DFT results

C₂₈H₄₀NiO₂P₂ [#2] by r2SCAN+rVV10 shifted to the HSE06 gap -> onset of direct absorption at 1 per μm 3.85 eV, calculated onset above band gap 0.09 eV, onset of direct absorption at 10 per μm 3.92 eV, direct absorption at 589 nm 0.00 per μm, efficiency of an ideal solar cell 0.5 μm thick by direct absorption 0.2 %
Cd₂Ga₃CrO₈ [#166] by r2SCAN+U shifted to the HSE06 gap -> onset of direct absorption at 1 per μm 4.01 eV, calculated onset above band gap 0.74 eV, onset of direct absorption at 10 per μm 4.70 eV, direct absorption at 589 nm 0.00 per μm, efficiency of an ideal solar cell 0.5 μm thick by direct absorption 0.1 %
NaGd(SO₄)₂·H₂O [#154] by r2SCAN shifted to the HSE06 gap -> onset of direct absorption at 1 per μm 7.77 eV, calculated onset above band gap 0.02 eV, onset of direct absorption at 10 per μm 10.07 eV, direct absorption at 589 nm 0.00 per μm, efficiency of an ideal solar cell 0.5 μm thick by direct absorption 0.0 %
BaBi₂F₈ [#12] by r2SCAN shifted to the HSE06 gap -> onset of direct absorption at 1 per μm 6.31 eV, calculated onset above band gap 0.57 eV, onset of direct absorption at 10 per μm 6.36 eV, direct absorption at 589 nm 0.00 per μm, efficiency of an ideal solar cell 0.5 μm thick by direct absorption 0.0 %
SrCaGe₂O₆ [#15] by r2SCAN shifted to the HSE06 gap -> onset of direct absorption at 1 per μm 5.03 eV, calculated onset above band gap 0.30 eV, onset of direct absorption at 10 per μm 6.10 eV, direct absorption at 589 nm 0.00 per μm, efficiency of an ideal solar cell 0.5 μm thick by direct absorption 0.0 %
CaBi4Si3O13 [P63] by r2SCAN shifted to the HSE06 gap -> onset of direct absorption at 1 per μm 4.89 eV, calculated onset above band gap 0.17 eV, onset of direct absorption at 10 per μm 5.04 eV, direct absorption at 589 nm 0.00 per μm, efficiency of an ideal solar cell 0.5 μm thick by direct absorption 0.0 %
Ca₂CuO₂Br [#166] by r2SCAN shifted to the HSE06 gap -> onset of direct absorption at 1 per μm 4.30 eV, calculated onset above band gap 0.11 eV, onset of direct absorption at 10 per μm 4.39 eV, direct absorption at 589 nm 0.00 per μm, efficiency of an ideal solar cell 0.5 μm thick by direct absorption 0.0 %
C2H6MgO6 [P21/c] by r2SCAN+rVV10 shifted to the HSE06 gap -> onset of direct absorption at 1 per μm 7.13 eV, calculated onset above band gap 0.19 eV, onset of direct absorption at 10 per μm 7.52 eV, direct absorption at 589 nm 0.00 per μm, efficiency of an ideal solar cell 0.5 μm thick by direct absorption 0.0 %
Cs₂SrH₄ [#139] by r2SCAN+rVV10 shifted to the HSE06 gap -> onset of direct absorption at 1 per μm 3.84 eV, calculated onset above band gap 0.00 eV, onset of direct absorption at 10 per μm 4.51 eV, direct absorption at 589 nm 0.00 per μm, efficiency of an ideal solar cell 0.5 μm thick by direct absorption 0.2 %
Ba₂H₃Cl [#164] by r2SCAN shifted to the HSE06 gap -> onset of direct absorption at 1 per μm 3.57 eV, calculated onset above band gap 0.54 eV, onset of direct absorption at 10 per μm 3.88 eV, direct absorption at 589 nm 0.00 per μm, efficiency of an ideal solar cell 0.5 μm thick by direct absorption 0.9 %
Ac₂MgVO₆ [#148] by r2SCAN+U shifted to the HSE06 gap -> onset of direct absorption at 1 per μm 2.85 eV, calculated onset above band gap 0.06 eV, onset of direct absorption at 10 per μm 2.85 eV, direct absorption at 589 nm 0.00 per μm, efficiency of an ideal solar cell 0.5 μm thick by direct absorption 3.7 %
CsLiS [#129] by r2SCAN+rVV10 shifted to the HSE06 gap -> onset of direct absorption at 1 per μm 3.49 eV, calculated onset above band gap 0.03 eV, onset of direct absorption at 10 per μm 4.75 eV, direct absorption at 589 nm 0.00 per μm, efficiency of an ideal solar cell 0.5 μm thick by direct absorption 1.0 %
C₆H₁₁Cl₃O₂ [#4] by r2SCAN+rVV10 shifted to the HSE06 gap -> onset of direct absorption at 1 per μm 7.17 eV, calculated onset above band gap 0.01 eV, onset of direct absorption at 10 per μm 7.59 eV, direct absorption at 589 nm 0.00 per μm, efficiency of an ideal solar cell 0.5 μm thick by direct absorption 0.0 %
Cs₂Mg₂S₃ [#12] by r2SCAN+rVV10 shifted to the HSE06 gap -> onset of direct absorption at 1 per μm 4.15 eV, calculated onset above band gap 0.68 eV, onset of direct absorption at 10 per μm 4.67 eV, direct absorption at 589 nm 0.00 per μm, efficiency of an ideal solar cell 0.5 μm thick by direct absorption 0.3 %
BaSr₂UO₆ [#7] by r2SCAN shifted to the HSE06 gap with spin–orbit coupling -> onset of direct absorption at 1 per μm 4.00 eV, calculated onset above band gap 0.16 eV, onset of direct absorption at 10 per μm 5.44 eV, direct absorption at 589 nm 0.00 per μm, efficiency of an ideal solar cell 0.5 μm thick by direct absorption 0.1 %
CdAl₂SiO₆ [#15] by r2SCAN shifted to the HSE06 gap -> onset of direct absorption at 1 per μm 4.54 eV, calculated onset above band gap 0.09 eV, onset of direct absorption at 10 per μm 6.36 eV, direct absorption at 589 nm 0.00 per μm, efficiency of an ideal solar cell 0.5 μm thick by direct absorption 0.0 %